Calculated properties

RaCd2Sb2 (No. 164) was studied in PET-MAD-S 1.6 (machine-learned potential), where its E_form equals -0.59 eV/atom.

Within DFT (r2SCAN), Pt5P2 (C2/c) is found to have an E_form of -0.45 eV/atom.

Within DFT (r2SCAN), a chemically disordered alloy of W0.25Au0.75 (No. 229) (remark: The cell didn't keep the structure that is given, since its atoms lie 0.45 Å (rms) from their sites and it was strained by 13%, so its values are those of a distorted form) is found to have an E_form of 0.29 eV/atom.

Within optB88-vdW, NaHfZrN3 (No. 12) (remark: doubtful: it includes the strain energy of another functional's geometry) is found to have an E_form of -1.85 eV/atom.

Within DFT (r2SCAN), Y2Os3Si (No. 194) is found to have an E_form of -0.43 eV/atom.

Measurements on InF3 (R-3c) find a formation enthalpy of -1189 kJ/mol. InF3 (R-3c) was studied in DFT (LDA) (remark: doubtful: it relaxed to a cell whose proportions differ from the given one's by over 8%), where its E_form equals -2.68 eV/atom.

Within DFT (r2SCAN), CdHg2In3Sb3S3 (Cm) is found to have an E_form of -0.32 eV/atom.

Within optB88-vdW, Hf2InTe4 (No. 10) (remark: doubtful: it includes the strain energy of another functional's geometry) is found to have an E_form of -0.70 eV/atom.

Ca2GdOsO6 (No. 12) was studied in DFT (r2SCAN), where its E_form equals -2.67 eV/atom.

Y3Ti3O8Se2 (No. 11) was studied in r²SCAN+U, where its E_form equals -3.28 eV/atom.

SrMnCoP2 (No. 119) was studied in DFT-PBEsol, where its E_form equals -0.92 eV/atom.

Within DFT-PBEsol, BeCdSn2As4 (No. 82) is found to have an E_form of -0.11 eV/atom.

Within DFT (r2SCAN), Sc2FeZn6 (No. 12) is found to have an E_form of -0.22 eV/atom.

Within DFT (r2SCAN), Ba3Si2As4 (No. 15) is found to have an E_form of -1.00 eV/atom.

MnSiAl (P42/mmc) was studied in SevenNet-l3i5 (machine-learned potential), where its E_form equals -0.33 eV/atom.

Within DFT (r2SCAN), Pb3MoO6 (No. 2) is found to have an E_form of -1.68 eV/atom.

Within hybrid DFT (HSE06), K6OSeS (No. 164) (SL with (m, n) = (2, 2)) (remark: doubtful: it includes the strain energy of another functional's geometry) is found to have an E_form of -1.07 eV/atom.

Within r²SCAN+U, Fe2W2O9 (C2/c) is found to have an E_form of -1.97 eV/atom.

Within MS1, K2PdH6 (No. 225) is found to have an E_form of -0.32 eV/atom.

Within DFT (r2SCAN), Mg5RhAu4 (No. 123) is found to have an E_form of -0.60 eV/atom.

CrPt6Pb (No. 123) was studied in OFR2, where its E_form equals -0.16 eV/atom.

Within WC, InAl2B2As5 (No. 1) (P1 ordering, 63% unlike pairs) (remark: doubtful: it includes the strain energy of another functional's geometry) is found to have an E_form of -0.10 eV/atom.

Within r²SCAN+rVV10, KYbGeSe4 (No. 4) is found to have an E_form of -1.19 eV/atom.

Within DFT (r2SCAN), K5GaSn2 (No. 11) is found to have an E_form of -0.26 eV/atom.